Computed values

[r²SCAN+U] CuNiF5 (space group Immm, No. 71): unit cell volume (14 atoms) = 167.6 Å³